Crystal  Symmetry  Functional  Result
Ga3AuPt2Mg3  P-62m, #189  r2SCAN  energy above the convex hull 52 meV per atom; energy of cohesion 3.79 eV atom⁻¹; N(E_F) 0.32 per eV per atom; unenhanced Sommerfeld coefficient γ 6.84 mJ/(mol K²); ρ 9.49 g/cm^3; formation energy with SOC -0.620 eV atom⁻¹
TlAuBr3  Cmc21  r²SCAN+rVV10  energy above the convex hull 28 meV per atom; energy of cohesion 2.61 eV atom⁻¹; N(E_F) 0.10 per eV per atom; unenhanced Sommerfeld coefficient γ 1.25 mJ/(mol K²); ρ 6.76 g/cm^3; formation energy with SOC -0.449 eV atom⁻¹
In3AuNi2Y3  P-62m, #189  r2SCAN  energy above the convex hull 38 meV per atom; energy of cohesion 4.20 eV atom⁻¹; N(E_F) 0.57 per eV per atom; unenhanced Sommerfeld coefficient γ 11.97 mJ/(mol K²); ρ 8.10 g/cm^3; formation energy with SOC -0.626 eV atom⁻¹
Al7Pd2Mg3  R-3m, #166  r2SCAN  energy above the convex hull 92 meV per atom; energy of cohesion 3.50 eV atom⁻¹; N(E_F) 0.37 per eV per atom; unenhanced Sommerfeld coefficient γ 10.6 mJ/(mol K²); ρ 3.76 g/cm^3
TaSc2  C2/m, #12  r2SCAN  energy above the convex hull 119 meV per atom; energy of cohesion 5.22 eV atom⁻¹; N(E_F) 0.81 per eV per atom; unenhanced Sommerfeld coefficient γ 5.73 mJ/(mol K²); ρ 6.89 g/cm^3; formation energy with SOC 0.114 eV atom⁻¹
Au2Ta  I4/mmm, #139  r2SCAN  energy above the convex hull 13 meV per atom; energy of cohesion 5.02 eV atom⁻¹; N(E_F) 0.53 per eV per atom; unenhanced Sommerfeld coefficient γ 3.78 mJ/(mol K²); ρ 18.28 g/cm^3; formation energy with SOC -0.109 eV atom⁻¹
PdTi2C  P63/mmc, #194  r2SCAN  energy above the convex hull 46 meV per atom; energy of cohesion 6.03 eV atom⁻¹; N(E_F) 0.84 per eV per atom; unenhanced Sommerfeld coefficient γ 7.96 mJ/(mol K²); ρ 6.80 g/cm^3
IrRhLa2Ge4  Amm2, #38  r2SCAN  energy above the convex hull 1 meV per atom; energy of cohesion 5.41 eV atom⁻¹; N(E_F) 0.45 per eV per atom; unenhanced Sommerfeld coefficient γ 8.40 mJ/(mol K²); ρ 8.63 g/cm^3; formation energy with SOC -0.910 eV atom⁻¹
Pd4Cu5B  C2/m  r2SCAN  energy above the convex hull 65 meV per atom; energy of cohesion 4.31 eV atom⁻¹; N(E_F) 0.30 per eV per atom; unenhanced Sommerfeld coefficient γ 7.0 mJ/(mol K²); ρ 9.85 g/cm^3
Y3Ge5  P-62c, #190  r2SCAN  energy above the convex hull 0.0 meV per atom; energy of cohesion 4.74 eV atom⁻¹; N(E_F) 0.22 per eV per atom; unenhanced Sommerfeld coefficient γ 4.16 mJ/(mol K²); ρ 6.09 g/cm^3
AlMgScY  F-43m, #216  r2SCAN  energy above the convex hull 15 meV per atom; energy of cohesion 3.66 eV atom⁻¹; N(E_F) 0.59 per eV per atom; unenhanced Sommerfeld coefficient γ 5.60 mJ/(mol K²); ρ 3.36 g/cm^3
Au2PtBa4  C2/m, #12  r2SCAN  energy above the convex hull 50 meV per atom; energy of cohesion 3.66 eV atom⁻¹; N(E_F) 0.47 per eV per atom; unenhanced Sommerfeld coefficient γ 7.70 mJ/(mol K²); ρ 6.69 g/cm^3; formation energy with SOC -0.678 eV atom⁻¹